With r2SCAN with spin–orbit coupling, we obtain for holes in K3ZnH5 in No. 140 a S at carrier concentration 1e+18 cm⁻³ and T = 300 K of 599 uV/K, a S at carrier concentration 1e+19 cm⁻³ and T = 300 K of 402 uV/K, a S at carrier concentration 1e+20 cm⁻³ and T = 300 K of 216 uV/K and a S at carrier concentration 1e+21 cm⁻³ and T = 300 K of 89 uV/K.
With HSE06 with r2SCAN's spin-orbit shift, we obtain for a Sb2Te2Se/zirconium nitride bromide van der Waals heterostructure a computed bandgap of ZrNBr of 2.579 eV and a computed bandgap of Sb2Te2Se of 0.762 eV.
With r²SCAN, we obtain for Sc3MgO in No. 47 a shortest Sc–O bond length of 2.17 Å and a shortest Sc–Mg bond length of 3.22 Å.
With HSE06, we obtain for SrNi2Sb2 in No. 164 a computed bandgap energy of 0.00 eV.
With AMSET without the carriers' screening of phonons (r2SCAN's bands fitted to HSE06's, with spin-orbit coupling), we obtain for ZnHfN2 in No. 156 a fraction of hole scattering due to polar phonons in the pure crystal at 600 K of 96 %, a ratio of the maximum p-type power factor along the best axis to the worst-axis power factor at the same carrier concentration (AMSET, 600 K) of 2.3, a p-type PF_max (AMSET, best axis, 600 K) of 10.3 μW/(cm K²), an electrical conductivity σ computed with AMSET for 10¹⁹ cm⁻³ hole doping at 600 K of 30 S/cm and a hole mobility at p = 10¹⁹ cm⁻³ and 600 K (AMSET) of 18 cm²/Vs.
Calculations on an electron trapped by its own lattice distortion in chalcopyrite silver aluminum sulfide with r²SCAN (remark: no self-trapped carrier was found) yield a self-trapping energy of 0.00 eV.
Calculations on Sn vacancy in TiSn7O16 in Immm (site 4i at 0 0 0.25) with r2SCAN with HSE06 band edges yield a charge-state transition level (3-/4-) referenced to the VBM of 2.07 eV and a charge-state transition level (3-/4-) under the CBM of 1.32 eV.
Calculations on the (10-10) surface plane of Zn3SeTe2 in No. 186 (3.6 Å film) with HSE12 yield a computed lowest direct bandgap of 3.137 eV.